DFT results

With r2SCAN, we obtain for a complex of scandium incorporated on the hafnium sublattice and tungsten incorporated on the hafnium sublattice in monoclinic HfO₂ (P2₁/c) a transition level above valence band (+1/0) of 2.46 eV, a transition level above valence band (0/-1) of 3.05 eV and a transition level above valence band (-1/-2) of 4.41 eV.
With DD-RSH-CAM, we obtain for the fluorine self-interstitial in IrF₃ (R3̄c) a transition level above valence band (+1/0) of 0.21 eV, a transition level below conduction band (+1/0) of 4.73 eV, a transition level above valence band (0/-1) of 2.25 eV and a transition level below conduction band (0/-1) of 2.69 eV.
With r²SCAN with HSE06 band edges, we obtain for fluorine incorporated on the oxygen sublattice in scheelite-type LuVO₄ (I4₁/a) a transition level above valence band (+1/0) of 2.78 eV and a transition level below conduction band (+1/0) of 1.39 eV.
Calculations on fluorine incorporated on the selenium sublattice in CsAs₂Se₃ (Pnma) (on the 8d position, fractional coordinates 0.12, 0.51, 0.34) with r²SCAN+rVV10 with HSE06 band edges yield a transition level above valence band (+1/0) of 1.30 eV and a transition level below conduction band (+1/0) of 0.78 eV.
Calculations on zirconium incorporated on the hafnium site in a-Hf₁₂.₅Al₂₅O₆₂.₅ (mean across sites) with HSE06 (remark: this method failed its lab check; a learned potential made the glass) yield a transition level above valence band (0/-1) of 5.30 eV and a transition level below conduction band (0/-1) of 0.43 eV.
With HSE06, we obtain for a scandium vacancy in thortveitite (Sc₂Si₂O₇) a transition level above valence band (-2/-3) of 2.14 eV and a transition level below conduction band (-2/-3) of 4.25 eV.
With r²SCAN with HSE06 band edges, we obtain for lithium in an interstitial position in rock-salt MgS a transition level above valence band (+1/0) of 3.78 eV and a transition level below conduction band (+1/0) of 0.02 eV.
With HSE06, we obtain for antimony incorporated on the tin sublattice in Bi₃InSn₂Se₈ (C2/m) a transition level above valence band (+1/0) of 0.65 eV and a transition level below conduction band (+1/0) of 0.00 eV.
With r2SCAN, we obtain for a complex of carbon at a substitutional site and zinc at a substitutional site in Si a transition level above valence band (0/-1) of 0.16 eV and a transition level above valence band (-1/-2) of 0.47 eV.
Calculations on the hafnium self-interstitial in BaHfN₂ (P4/nmm) with r²SCAN with HSE06 band edges (remark: further charges may be stable) yield a transition level above valence band (+4/+3) of 2.19 eV, a transition level below conduction band (+4/+3) of 0.10 eV, a transition level above valence band (+3/+2) of 2.23 eV, a transition level below conduction band (+3/+2) of 0.06 eV, a transition level above valence band (+2/+1) of 2.26 eV and a transition level below conduction band (+2/+1) of 0.02 eV.
Calculations on sulfur incorporated on the fluorine sublattice in ordered Sr₀.₅Ca₀.₅F₂ (R3̄m) (Wyckoff position 6c at (0, 0, 0.13)) with HSE06 (remark: further charges may be stable) yield a transition level above valence band (+3/+2) of 2.27 eV, a transition level below conduction band (+3/+2) of 6.77 eV, a transition level above valence band (+2/+1) of 2.68 eV, a transition level below conduction band (+2/+1) of 6.36 eV, a transition level above valence band (+1/0) of 4.00 eV and a transition level below conduction band (+1/0) of 5.04 eV.
With r²SCAN+rVV10 with HSE06 band edges, we obtain for lithium incorporated on the calcium sublattice in CaYCuTeSe₂ (Cmcm) a transition level above valence band (0/-1) of 0.03 eV and a transition level below conduction band (0/-1) of 1.44 eV.
With r²SCAN+rVV10 with HSE06 band edges, we obtain for a selenium-on-zinc antisite defect in ordered Cd₀.₅Zn₀.₅Se (I4̄2d) a transition level above valence band (+2/+1) of 0.18 eV, a transition level below conduction band (+2/+1) of 1.72 eV, a transition level above valence band (+1/0) of 0.54 eV, a transition level below conduction band (+1/0) of 1.36 eV, a transition level above valence band (0/-1) of 1.70 eV and a transition level below conduction band (0/-1) of 0.21 eV.
Calculations on a complex of titanium incorporated on the magnesium sublattice and hydrogen in an interstitial position in MgO with PBE0 yield a transition level above valence band (+3/+2) of 3.08 eV, a transition level above valence band (+2/+1) of 4.10 eV, a transition level above valence band (+1/0) of 4.43 eV and a transition level above valence band (0/-1) of 5.96 eV.
With r²SCAN with HSE06 band edges, we obtain for chromium incorporated on the copper sublattice in Cu₂HgSiTeS₃ (Cm) a transition level above valence band (+1/0) of 0.95 eV, a transition level below conduction band (+1/0) of 0.26 eV, a transition level above valence band (0/-1) of 1.07 eV and a transition level below conduction band (0/-1) of 0.14 eV.
Calculations on Sc vacancy in zircon-type ScVO4 (I41/amd) with HSE06 (remark: further charges may be stable) yield a transition level above valence band (+2/+1) of 0.85 eV, a transition level below conduction band (+2/+1) of 3.39 eV, a transition level above valence band (+1/-1) of 1.38 eV and a transition level below conduction band (+1/-1) of 2.87 eV.
With HSE06, we obtain for sulfur incorporated on the nitrogen sublattice in CaMg₂N₂ (P3̄m1) (remark: further charges may be stable) a transition level above valence band (+1/0) of 3.24 eV and a transition level below conduction band (+1/0) of 0.01 eV.
With r²SCAN+rVV10 with HSE06 band edges, we obtain for fluorine incorporated on the oxygen sublattice in PtO₂N₂ (R3̄m) a transition level above valence band (+1/0) of 1.41 eV, a transition level below conduction band (+1/0) of 1.94 eV, a transition level above valence band (0/-1) of 2.61 eV and a transition level below conduction band (0/-1) of 0.74 eV.
Calculations on a tellurium vacancy in β-GaTe with DD-RSH-CAM yield a transition level above valence band (0/-1) of 0.65 eV, a transition level below conduction band (0/-1) of 0.45 eV, a transition level above valence band (-1/-2) of 0.95 eV and a transition level below conduction band (-1/-2) of 0.15 eV.
With r²SCAN with HSE06 band edges, we obtain for aluminum incorporated on the zirconium sublattice in Zr₂ON₂ (P1) (Wyck. 1a, frac. coords. 0.79 0.32 0.04) a transition level above valence band (0/-1) of 0.60 eV and a transition level below conduction band (0/-1) of 2.05 eV.
With r²SCAN with HSE06 band edges, we obtain for interstitial O in Ba3As2P4O16 (C2/c) (remark: further charges may be stable) a transition level above valence band (0/-2) of 2.91 eV and a transition level below conduction band (0/-2) of 3.26 eV.
Calculations on interstitial H in BN (F-43m) with r2SCAN yield a transition level above valence band (+1/0) of 3.25 eV and a transition level above valence band (0/-1) of 3.43 eV.
With HSE06, we obtain for silicon incorporated on the gallium sublattice in La₃Ga₅SnO₁₄ (P321) (2d (1/3, 2/3, z) with z = 0.47) (remark: By its imaginary polar vibration the perfect crystal would distort at 0 K, and these numbers are for the undistorted form) a transition level above valence band (+1/0) of 5.18 eV and a transition level below conduction band (+1/0) of 0.00 eV.
With HSE06, we obtain for the germanium self-interstitial in Li₄GeO₄ (Cmcm) a transition level above valence band (0/-1) of 4.88 eV, a transition level below conduction band (0/-1) of 1.31 eV, a transition level above valence band (-1/-2) of 5.17 eV and a transition level below conduction band (-1/-2) of 1.02 eV.